Simulation summary

r²SCAN run on PbZr16C8Te7 [P-6m2, no. 187] finished: net magnetic moment = 0.00 μB per formula unit
r²SCAN run on hexagonal GaPtMn finished: net magnetic moment = 4.07 μB per formula unit
r²SCAN run on ZnCu4Ni7 [P63, no. 173] (remark: the magnetic order is undecided) finished: net magnetic moment = 3.95 μB per formula unit
r²SCAN run on NbBa2S4 [I4/mmm, no. 139] finished: net magnetic moment = 0.00 μB per formula unit
r²SCAN run on Be4PtCo3 [P4/mmm, no. 123] finished: net magnetic moment = 0.00 μB per formula unit
HSEsol run on In2HgGeAs4 [I-42m, no. 121] finished: net magnetic moment = 0.00 μB per formula unit
r²SCAN run on ScPaF8 [P-42c] finished: net magnetic moment = 0.00 μB per formula unit
r²SCAN run on ZrHgZn [P63/mmc] (remark: the magnetic order is undecided) finished: net magnetic moment = 0.29 μB per formula unit
HSE06 run on MnRb2Br4 [I4/mmm, no. 139] (remark: not the ground state) finished: net magnetic moment = 5.00 μB per formula unit
r²SCAN+U run on CrV5O10 [P-1] finished: net magnetic moment = 11.00 μB per formula unit
HSE06 run on NaO2H [P21, no. 4] finished: net magnetic moment = 0.00 μB per formula unit
r²SCAN+rVV10 run on PuCs3Sb2Te6 [C2/m, no. 12] finished: net magnetic moment = 0.00 μB per formula unit
r²SCAN run on LuNa7SeS [P3m1, no. 156] finished: net magnetic moment = 0.00 μB per formula unit
r²SCAN run on Ga3InTlCu [P4/nmm, no. 129] finished: net magnetic moment = 0.00 μB per formula unit
r²SCAN+SOC run on wolframite-type MnMoO4 [P2/c] (remark: other calculations of this phase find no net moment) finished: net magnetic moment = 5.00 μB per formula unit
HSE06 run on MnNi7 [Fm-3m] finished: net magnetic moment = 9.43 μB per formula unit
r²SCAN+rVV10 run on defect chalcopyrite Al2ZnTe4 finished: net magnetic moment = 0.00 μB per formula unit
r²SCAN run on Be6CuNi [Fm-3m, no. 225] finished: net magnetic moment = 0.00 μB per formula unit
r²SCAN+rVV10 run on Ga5Co4K [P4/nmm, no. 129] finished: net magnetic moment = 0.00 μB per formula unit
LAK run on Ni4N [Pm-3m, no. 221] finished: net magnetic moment = 2.21 μB per formula unit
PBE run on Au2LiAs [C2, no. 5] finished: net magnetic moment = 0.00 μB per formula unit
PBEsol run on Mn4Mg4Si3Ge [I4mm, no. 107] (remark: not the ground state) finished: net magnetic moment = 6.72 μB per formula unit
r²SCAN+D4 run on BiBO3 [R3m, no. 160] finished: net magnetic moment = 0.00 μB per formula unit
r²SCAN+rVV10 run on ScFr2Br5 [P4/mmm, no. 123] finished: net magnetic moment = 0.00 μB per formula unit
vdW-DF run on VNb3O8 [Cmmm, no. 65] (remark: not the ground state) finished: net magnetic moment = 3.28 μB per formula unit
r²SCAN+rVV10 run on InGe2Bi [I-42d, no. 122] finished: net magnetic moment = 0.00 μB per formula unit
r²SCAN+U run on ReNiBi2AcO9 [Pna21, no. 33] (remark: the magnetic order is undecided) finished: net magnetic moment = 2.00 μB per formula unit
r²SCAN+rVV10 run on Al2CsSbTe2 [P-4m2, no. 115] finished: net magnetic moment = 0.00 μB per formula unit
r²SCAN run on Ga4Mg7 [P-6m2, no. 187] finished: net magnetic moment = 0.00 μB per formula unit
PBE+U run on RhGdB2 [Pnma, no. 62] (remark: another spin order may be lower) finished: net magnetic moment = 7.02 μB per formula unit
PBEsol run on GaRhMn2 [P4/mmm, no. 123] (remark: another spin order may be lower) finished: net magnetic moment = 7.53 μB per formula unit
r²SCAN run on LiNaH2 [R-3m, no. 166] finished: net magnetic moment = 0.00 μB per formula unit